Formula; Symmetry; Theory; Result
La₂Pt₃ScSi₄; P4̄m2; r2SCAN; "shear modulus G 56.7 GPa; modulus of elasticity 148 GPa; Poisson's coefficient ν 0.31; mass per unit volume 8.81 g/cc; modulus of hydrostatic compression 130 GPa; universal elastic anisotropy index 0.09"
CaLa₃Zn₂; Pmc2₁; r2SCAN; "shear modulus G 16.4 GPa; modulus of elasticity 42.2 GPa; Poisson's coefficient ν 0.29; mass per unit volume 5.46 g/cc; modulus of hydrostatic compression 32.8 GPa; universal elastic anisotropy index 0.54"
MgSe; Cmc21; r2SCAN; "shear modulus G 20 GPa; modulus of elasticity 53 GPa"
AlAu₄Ca₂Si₃; P4̄m2; r2SCAN; "shear modulus G 38.6 GPa; modulus of elasticity 103 GPa; Poisson's coefficient ν 0.33; mass per unit volume 8.54 g/cc; modulus of hydrostatic compression 102 GPa; universal elastic anisotropy index 0.22"
TiNbMn4; P63mc; r2SCAN; "shear modulus G 99 GPa; modulus of elasticity 213 GPa"
BiRh₂Si; Pmc2₁; r2SCAN; "shear modulus G 62.3 GPa; modulus of elasticity 163 GPa; Poisson's coefficient ν 0.31; mass per unit volume 10.4 g/cc; modulus of hydrostatic compression 142 GPa; universal elastic anisotropy index 0.38"
Al₈Ti; I4/mmm; r2SCAN; "shear modulus G 22.7 GPa; modulus of elasticity 63.2 GPa; Poisson's coefficient ν 0.39; mass per unit volume 3.05 g/cc; modulus of hydrostatic compression 97.0 GPa; universal elastic anisotropy index 0.87"
cubic silicon pyrophosphate; Pa3̄; r2SCAN; "shear modulus G 75 GPa; modulus of elasticity 192 GPa"
V₃Zn; Pm3̄n; PBEsol; "shear modulus G 46 GPa; modulus of elasticity 126 GPa"
RhSbSe3; Pnma; r2SCAN; "shear modulus G 26.9 GPa; modulus of elasticity 67.3 GPa; Poisson's coefficient ν 0.25; mass per unit volume 6.63 g/cc; modulus of hydrostatic compression 42.6 GPa; universal elastic anisotropy index 0.88"
LuBeGe; P-6m2; r2SCAN; "shear modulus G 90 GPa; modulus of elasticity 207 GPa"
Pd₈Sb₂Zn; Immm; r2SCAN; "shear modulus G 45.4 GPa; modulus of elasticity 124 GPa; Poisson's coefficient ν 0.36; mass per unit volume 10.8 g/cc; modulus of hydrostatic compression 151 GPa; universal elastic anisotropy index 0.69"
Al₂AuBaIn; I4mm; r2SCAN; "shear modulus G 33.5 GPa; modulus of elasticity 84.8 GPa; Poisson's coefficient ν 0.26; mass per unit volume 6.82 g/cc; modulus of hydrostatic compression 60.0 GPa; universal elastic anisotropy index 0.57"
ordered SrPt₂Ge₁.₅Si₀.₅; P4̄m2; r2SCAN; "shear modulus G 31.4 GPa; modulus of elasticity 86.1 GPa; Poisson's coefficient ν 0.37; mass per unit volume 10.3 g/cc; modulus of hydrostatic compression 111 GPa; universal elastic anisotropy index 2.4"
Co2PdS4; Fd-3m; r2SCAN; "shear modulus G 28.9 GPa; modulus of elasticity 80.7 GPa; Poisson's coefficient ν 0.40; mass per unit volume 5.40 g/cc; modulus of hydrostatic compression 129 GPa; universal elastic anisotropy index 1.3"
C₄H₁₄CdCl₄N₂; P2₁/c; r²SCAN+rVV10; "shear modulus G 9.3 GPa; modulus of elasticity 24.8 GPa; Poisson's coefficient ν 0.33; mass per unit volume 2.18 g/cc; modulus of hydrostatic compression 24.5 GPa; universal elastic anisotropy index 0.89"